Simulation summary

According to r2SCAN+U+rVV10, NiMgGeO4 (Imma, No. 74) (temperature: 300) (remark: without scattering by spins) has a largest eigenvalue of κ_lat (r2SCAN+U, phonon BTE, T = 300 K) of 36.37 W/m·K, an average lattice thermal conductivity of the isotopically pure crystal at room temperature (BTE, r2SCAN+U) of 35.57 W/m·K, a lattice thermal conductivity along the a axis at room temperature from the Boltzmann transport equation with r2SCAN+U of 36.37 W/m·K, a lattice thermal conductivity along the b axis at room temperature (BTE, r2SCAN+U) of 33.59 W/m·K and a c-axis lattice thermal conductivity at room temperature from the Boltzmann transport equation with r2SCAN+U of 32.95 W/m·K.
According to r2SCAN+U+rVV10, TiGeO4 (Cmmm, No. 65) has a largest eigenvalue of κ_lat (r2SCAN+U, phonon BTE, T = 300 K) of 33.74 W/m·K.